DFT results

- trigonal ZrTe$_{2}$(0001) grown on hexagonal AlN(10$\bar{1}$0): r2SCAN+rVV10 (remark: this method failed a lab check: work of separation) work of separation 0.500 J/m²
- tetragonal AgInSe$_{2}$(110) grown on cubic InAs(110): r2SCAN+rVV10 work of separation 1.11 J/m², shortest distance across 2.53 Å, interface dipole 0.351 eV
- cubic AgCl(111) grown on α-SrUO$_{4}$(01$\bar{1}$2): r2SCAN+rVV10 work of separation 0.685 J/m², shortest distance across 2.23 Å, interface dipole 1.19 eV
- MgF$_{2}$(101) with a Mo(110) overlayer: r2SCAN+rVV10 (remark: this method failed a lab check: a work of adhesion's change between two substrates) work of separation 0.82 J/m², work of adhesion (at most twice the metal's surface energy) 0.82 J/m², contact angle 139 degrees